According to r²SCAN, Mg2Rh5GeB2 [P4/mbm] has a total magnetic moment per formula unit of 0.00 μB.
At the r²SCAN level, ZnTi3N4 [R3m] shows a total magnetic moment per formula unit of 0.00 μB.